First-principles data

r2SCAN + spin-orbit coupling predicts that n-type carriers in CaCdPb in P$\bar{6}$2m (remark: The undoped crystal's own electrons and holes change the coefficient by 10 μV/K or more up to 10²¹ per cm³ at 300 K, up to 10²¹ at 600 K and up to 10²¹ at 900 K, and the second set's often at heavier doping and lower temperature too. Those values hang on the overlap, and on giving electrons and holes the same relaxation time. r2SCAN can close a real gap. HSE06 gives these bands no gap) has a thermopower S with 1e+18 carriers/cm³ at 600 K of -49 μV/K, a thermopower S with 1e+19 carriers/cm³ at 600 K of -48 μV/K, a thermopower S with 1e+20 carriers/cm³ at 600 K of -46 μV/K and a thermopower S with 1e+21 carriers/cm³ at 600 K of -28 μV/K.
PET-OMat-S (machine-learned potential) predicts that Pt$_2$NiAl$_4$ in R$\bar{3}$m has a K$_0$ of 147 GPa.